DFT results

With PET-OMAD-S (machine-learned potential), we obtain for NbWMo₂ in P4/mmm, No. 123 an entropy (298.15 K) of 119.36 J/(mol K).
Calculations on Cu₂Ga₂Te₃Se in C2, No. 5 with PBEsol yield a coefficient of linear expansion at 300 K averaged over the three principal axes of 8.056 10⁻⁶/K, an average Grüneisen parameter at 300 K of 0.917, a C_p at 300 K of 192.40 J/(mol K) and an entropy (298.15 K) of 314.80 J/(mol K).
With r2SCAN, we obtain for Ta₂NbW₈ in C2/m, No. 12 an E_above_hull of 18 meV/atom, a cohesive energy per atom of 7.90 eV/atom, a total density of states (TDOS) at E_F of 0.37 per eV per atom, an unrenormalised electronic heat capacity coefficient of 9.7 mJ/(mol K²), a D_calc of 17.76 g/cm³ and a formation energy per atom including spin-orbit coupling of -0.068 eV/atom.
With r2SCAN, we obtain for Ta₄ZnGeC₂ in P6̄m2, No. 187 an E_above_hull of 69 meV/atom, a cohesive energy per atom of 7.02 eV/atom, a total density of states (TDOS) at E_F of 0.40 per eV per atom, an unrenormalised electronic heat capacity coefficient of 7.52 mJ/(mol K²), a D_calc of 12.95 g/cm³ and a formation energy per atom including spin-orbit coupling of -0.470 eV/atom.